Within MS1, ordered Sn₀.₂₅Ge₀.₁₂₅Si₀.₆₂₅ (Imm2) is found to have a calculated band gap of 0.49 eV.
BaSn₅Te₆ (C2/m) was studied in HSE06, where its calculated band gap equals 0.75 eV.